monoclinic NiCaP₄O₁₂ (C2/c, #15)
functional: r2SCAN+U
magnetization M: 0.0 μB/atom

MgZn$_{4}$Fe$_{2}$O$_{8}$ (R3m, #160)
functional: r2SCAN+U
magnetization M: 0.0 μB/atom

CaAgCuCl$_{4}$ (P4$_{2}$/mnm, #136)
functional: r2SCAN meta-GGA
magnetization M: 0.0 μB/atom

Ba$_{2}$GdReO$_{6}$ (Fm-3m, #225)
functional: PBE+U
magnetization M: 0.9 μB/atom